BaCu2F2Se2Sr (P4mm), electron carriers by r2SCAN with spin–orbit coupling => Seebeck coefficient S at T = 900 K and doping concentration 1e+18 cm⁻³ -571 μV/K, Seebeck coefficient S at T = 900 K and doping concentration 1e+19 cm⁻³ -376 μV/K, Seebeck coefficient S at T = 900 K and doping concentration 1e+20 cm⁻³ -198 μV/K, Seebeck coefficient S at T = 900 K and doping concentration 1e+21 cm⁻³ -66 μV/K
Cu2Ga4Pd3 (C2/m) by DFT-r2SCAN => hyperbolic bandwidth 0.00 eV, mean imaginary part of the interband dielectric function from 800 to 2500 nm 48
bilayer WS2 (group 160) by r2SCAN+rVV10 (remark: this method failed a lab check: work of separation) => separation energy per unit area 0.339 J/m2
C2Nb2Sc (C2/c) by DFT-r2SCAN => imaginary part of the interband dielectric function at 3 eV 11, imaginary part of the interband dielectric function at 5 eV 10